{"formula": "layered perovskite RuSr2O4", "sg": "I4/mmm", "case": "j: 0.31, double counting: following, bands: pbesol, kelvin: 600", "measured": "RuSr2O4 (I4/mmm): Sommerfeld coefficient = 38.01 mJ/(mol K²) (normal state)", "xc": "PBEsol+DMFT at 600 K with J = 0.31 eV, paramagnetic", "paramagnet's gap by DMFT [eV]": 0.0, "mass enhancement by DMFT": 1.54, "electronic heat capacity coefficient γ by DMFT, per formula unit [mJ/(mol K²)]": 15.3, "paramagnet's largest lasting local moment along one axis by DMFT [μB]": 0.55, "largest instantaneous local moment along one axis by DMFT [μB]": 1.583}